First-principles data

crystal & symmetry & system & method & result \\
\hline
WNi4 on AlN(000-1) & - & - & DFT-r2SCAN & interface energy E$_{int}$ 2.68 J/m2 \\
(110)-oriented HfTaCr$_4$ surface & #216 & HfTaCr$_2$-terminated, with 2 Cr beneath and, on the other side, terminated by 2 Cr, with HfTaCr$_2$ beneath & DFT-r2SCAN & mean E$_{surf}$ 3.35 J/m2; average isotropic surface stress (positive = tensile) 2.4 N/m \\
Rb4Ce3USe8 & R-3m & - & r2SCAN+rVV10 & distance to the convex hull 0.0 meV per atom; cohesive energy per atom 4.67 eV per atom; volumetric mass density 5.17 g/cm^3; formation energy per atom including spin-orbit coupling -1.907 eV per atom \\
Sr$_5$Al$_5$Sb & #187 & - & DFT-r2SCAN & shear modulus G 23.8 GPa; modulus of elasticity in tension 59.0 GPa; Poisson's ratio 0.24; volumetric mass density 3.64 g/cm^3; bulk modulus under hydrostatic loading 37.7 GPa; elastic anisotropy (universal index) 0.10 \\